Calculated properties

According to DFT (r2SCAN), CrK2H5 (P4/mmm) has a conventional cell volume of 127.3 Å³ and a number of atoms in the cell of 8.

According to PET-OMat-S (machine-learned potential), Ac2ZnSn (Fm-3m) has a unit cell volume (16 atoms) of 517.4 Å³ and a volume per atom of 32.34 Å³.

At the vdW-DF3-opt2 level, Y2GeCl2 (R-3m) shows a conventional cell volume (hexagonal axes, 15 atoms) of 387.4 Å³.

At the r2SCAN+rVV10 level, cadmium phosphorus triselenide (C2/m) shows a conventional cell volume of 504.0 Å³ and a number of atoms in the cell of 20.